Computed values

With r2SCAN, we obtain for Cs2PdF6 (space group P-3m1) a unit cell volume of 166.7 Å³, a number of formula units Z of 1 and a volume per atom of 18.52 Å³.
With HSE06, we obtain for HfRhP (space group Pnma) a unit cell volume (12 atoms) of 178.2 Å³.
Calculations on Zr2Cr2Si2C (space group C2/m, monoclinic) with r2SCAN yield a unit-cell volume (Z = 2) of 201.9 Å³ and a volume per atom of 14.42 Å³.
Calculations on Zr3Pt4As4 (space group P-43m, cubic) with r2SCAN yield a unit cell volume of 229.1 Å³, a number of atoms in the cell of 11 and a volume per atom of 20.83 Å³.
Calculations on Ag7Te3S (space group R3m, rhombohedral) with r²SCAN+rVV10 yield a unit cell volume (hexagonal axes, Z = 3) of 769.2 Å³ and a volume per atom of 23.31 Å³.
With r²SCAN+U+rVV10, we obtain for CuPd(HCO3)(NO3)3 (space group P-1, triclinic) a volume of the unit cell (Z = 2) of 438.5 Å³.
Calculations on MgAu2SiSe4 (space group Pmn21) with r2SCAN yield a conventional cell volume (Z = 2) of 401.6 Å³.
Calculations on ScNiRhSi2 (space group I-4m2, tetragonal) with r2SCAN yield a unit cell volume of 145.3 Å³ and a number of formula units Z of 2.
With r2SCAN, we obtain for Na2LiCa6N3S3 (space group C2/m, monoclinic) a cell volume V (30 atoms) of 574.8 Å³ and a volume per atom of 19.16 Å³.
Calculations on Pd2GaAl2 (space group C2/m, monoclinic) with HSE12s yield a volume of the unit cell of 159.5 Å³ and a number of atoms in the cell of 10.
With r2SCAN, we obtain for SrSiO3 (space group Pna2_1, orthorhombic) a unit cell volume (Z = 4) of 342.2 Å³ and a volume per atom of 17.11 Å³.
With MACE-MPA-0+D3(BJ) (machine-learned potential), we obtain for AsI3 (space group R-3, rhombohedral) a cell volume (hexagonal axes, 24 atoms) of 854.4 Å³ and a volume per atom of 35.60 Å³.
Calculations on AuZn3 (space group Pm-3m, cubic) with PBEsol yield a cell volume of 58.34 Å³ and a number of formula units Z of 1.
With MACE-MPA-0 (machine-learned potential), we obtain for Pd2AgHg (space group P4/mmm, tetragonal) a conventional cell volume of 69.88 Å³ and a number of atoms in the cell of 4.
With r2SCAN, we obtain for ScPtGaSi (space group Amm2, orthorhombic) a cell volume (Z = 4) of 258.4 Å³.
With r2SCAN, we obtain for SrCa2Zn3Pb3 (space group P3m1, trigonal) a cell volume (Z = 1) of 240.1 Å³.
With PET-OMat-S (machine-learned potential), we obtain for Sc3As4 (space group I-43d, cubic) a unit-cell volume (Z = 4) of 548.0 Å³.
Calculations on AlIn3Sb2Bi2 (space group Fmm2) with PET-OMat-S (machine-learned potential) yield a cell volume V of 1171 Å³ and a number of formula units Z of 4.
Calculations on CoSi (space group Pnma, orthorhombic) with PBEsol yield a unit-cell volume of 90.23 Å³, a number of atoms in the cell of 8 and a volume per atom of 11.28 Å³.
Calculations on CrS2 (space group Pa-3, cubic) with HISS yield a unit cell volume (12 atoms) of 194.2 Å³ and a volume per atom of 16.19 Å³.
With LDA, we obtain for MgScAuPt (space group P4mm, tetragonal) a unit cell volume (4 atoms) of 67.11 Å³ and a volume per atom of 16.78 Å³.
With r²SCAN+U, we obtain for NiGe2SiO7 (space group P2_1, monoclinic) a unit-cell volume of 233.9 Å³ and a number of atoms in the cell of 22.
Calculations on Li2Rh2GeO6 (space group C2/m) with r2SCAN yield a cell volume of 221.3 Å³ and a number of formula units Z of 2.
Calculations on Sb2SiO5 (space group Cmc2_1, orthorhombic) with r2SCAN (remark: doubtful: it relaxed to a cell whose proportions differ from the given one's by over 8%) yield a unit cell volume (32 atoms) of 436.5 Å³.
With r2SCAN, we obtain for Rb2BaZn2O4 (space group C2/m, monoclinic) a unit cell volume of 343.8 Å³ and a number of atoms in the cell of 18.
Calculations on CaScAu2Pb2 (space group P-3m1) with r²SCAN+rVV10 yield a cell volume V (Z = 1) of 142.7 Å³.
With r2SCAN, we obtain for BaSrZrO4 (space group C2/m, monoclinic) a conventional cell volume of 453.6 Å³ and a number of atoms in the cell of 28.
With LDA, we obtain for ScGaAl2N4 (space group P-42m, tetragonal) a unit cell volume of 90.62 Å³ and a number of formula units Z of 1.
With r²SCAN+rVV10, we obtain for ZrCu3NiGa (space group R3m, rhombohedral) a volume of the conventional unit cell (hexagonal axes, Z = 3) of 239.1 Å³ and a volume per atom of 13.28 Å³.
Calculations on Sn6Ge2SSe5Te2 (space group Pm, monoclinic) with r2SCAN yield a volume of the conventional unit cell (16 atoms) of 456.1 Å³.
Calculations on Pt3S2Se4 (space group P3m1, trigonal) with r²SCAN+rVV10 yield a unit-cell volume (Z = 1) of 182.8 Å³.
With r2SCAN, we obtain for tetragonal La2CoO4 (space group I4/mmm, tetragonal) a unit cell volume of 190.3 Å³ and a number of atoms in the cell of 14.